Computed values

compound, space group, case, functional, remark, result
barium aluminum niobate (Ba₂AlNbO₆), Fm3̄m, -, HSE06, -, lowest zone-center optical phonon frequency (negative if imaginary) 138.0 1/cm
Ca₃Ni₆RuB₂, R3̄m, -, r2SCAN, -, mean Bader basin volume V_Bader of Ca 12.5 Å^3; mean Bader basin volume V_Bader of Ni 14.3 Å^3; mean Bader basin volume V_Bader of Ru 22.2 Å^3; mean Bader basin volume V_Bader of B 8.1 Å^3
germanium(II) bromide (GeBr₂), P2₁/c, -, r2SCAN+rVV10 shifted to the HSE06 gap, -, static refractive index n(0) 2.28; electronic dielectric constant 5.19; n(589 nm) 2.40; birefringence Δn at long wavelengths 0.132; double refraction for 589 nm light 0.169; V_d 14
Cs₃Co₂F₉, C2/c, -, HSE06, -, maximum absolute local magnetic moment on Co (atomic-sphere integration) 3.12 μB; maximum absolute local magnetic moment on F (atomic-sphere integration) 0.16 μB
C₁₂H₇FO₃, P1̄, -, r2SCAN+rVV10, -, energy separation between the two highest valence bands 0.00 eV
zinc monoselenide (ZnSe), -, interstitial Se, HSE06, -, no-phonon line energy for electron trapping by the defect in charge state +1 1.92 eV; relaxation energy for electron capture in charge state +1 0.31 eV; average phonon energy ⟨ħω⟩ for electron trapping at a defect of charge +1 24 meV; lower bound to the Huang-Rhys S factor for electron capture at a centre in charge state +1 13.2; classical ΔE_b for nonradiative electron capture at charge +1 2.05 eV; luminescence peak if a centre of charge +1 captures an electron radiatively 1.61 eV
Sn₃PS₄F₃, R3, -, r2SCAN, signs depend on the cell's orientation, r51^ion -5.74 pm/V; r13^ion -2.48 pm/V; r11^ion 2.21 pm/V; r22^ion -2.44 pm/V; r33^ion -2.54 pm/V; r41^ion 0.82 pm/V
Ti₃W, P2₁/m, -, "Eliashberg theory (on r2SCAN's linear response, with PBEsol's spin-orbit correction)", -, "γ (r2SCAN, with SOC correction if any) 28.75 mJ/(mol K²); r2SCAN superconducting critical temperature from the anisotropic Eliashberg equations with any spin–orbit coupling (SOC) correction applied 14.9 K; electron-phonon coupling constant λ 1.16; isotropic Eliashberg T_c (r2SCAN, SOC-corrected where applicable) 14.1 K; spread of the SC gap Δ(k) over the FS (r2SCAN, incl. any SOC correction) 33 %; intrinsic London penetration depth from r²SCAN, with any correction for spin-orbit coupling 77 nm"
La₂Ru₂Zn₃, C2/m, -, r2SCAN, -, bulk elastic modulus 87 GPa
Mn₂SnS₄, P2/m, -, r2SCAN, -, centroid of the occupied S 3p PDOS (E_F = 0) -3.45 eV
Ca2GaSi, Amm2, -, r2SCAN, -, minimum gallium–silicon bond distance d_min 2.53 angstrom; minimum calcium–silicon bond distance d_min 3.12 angstrom; minimum calcium–gallium bond distance d_min 3.13 angstrom
ZrPt₃S₈, P3̄m1, -, rev-vdW-DF2, -, cell volume per atom 19.5 Å3/atom
InB4P3As2, R3m, at 1.5 GPa, r2SCAN, -, lowest zone-center optical phonon frequency (negative if imaginary) 28.64 1/cm
ZnSe(100) [F4̄3m] with a SrRuO₃(010) [Pnma] overlayer, -, -, r2SCAN+rVV10 with HSE06 band edges, this method failed a lab check: a barrier's change between two metals on one substrate, Schottky barrier height for electrons 0.81 eV; Schottky barrier height for holes 1.53 eV
Rb₂MnSeS₂, C2/m, -, r2SCAN+rVV10, -, mean combined spin moment of each Mn atom and the polarization it induces 3 μB
Rb2HgPaCl6, R3, -, r2SCAN+rVV10, -, Pa local moment 0.93 μB